First-principles data

Hf2GaN [R-3m], -1.5% uniaxial strain along [11-20] by optB88-vdW → density of states N(E) averaged over approximately E_F ± 0.2 eV 0.342 states/eV per atom, mean Fermi velocity ⟨v_F⟩ 5.115 10⁵ m/s